Computed values

Within r²SCAN, HfAsS in Immm is found to have a calculated bandgap energy of 0.00 eV. Sc6P2Te3Se in C2/m, No. 12 was studied in r²SCAN, where its calculated bandgap energy equals 0.00 eV. Within r²SCAN, Pd6AgZn2 (010) in Fmmm, No. 69 (10.9 Å thick film) is found to have a calculated bandgap energy of 0.00 eV. Within r²SCAN, MnSbO2I in P2_1/m, No. 11 (remark: not the ground state) is found to have a calculated bandgap energy of 2.06 eV. Within LDA, ordered GaTe0.25Se0.75 in R3m, No. 160 is found to have a calculated bandgap energy of 0.63 eV. Cs2RbCl3 in P-3m1, No. 164 was studied in sX-LDA, where its calculated bandgap energy equals 5.48 eV. Within HSE06+D3, ZnGaNOF6 in P3, No. 143 is found to have a calculated bandgap energy of 5.04 eV. Within HSE06, BiCuSF2 in Cmcm is found to have a calculated bandgap energy of 2.82 eV. Rb2BeGeSe4 in Fddd was studied in HSE06, where its calculated bandgap energy equals 2.72 eV. Within HSE06, ordered Mg0.25Cd0.75Se in I-42m, No. 121 is found to have a calculated bandgap energy of 1.99 eV. Within r²SCAN, SrTaO3 in Pm-3m, No. 221 (fixed SrVO3 cell) is found to have a calculated bandgap energy of 0.00 eV. CsTl2NbSe4 in I222 was studied in HSE06, where its calculated bandgap energy equals 0.29 eV.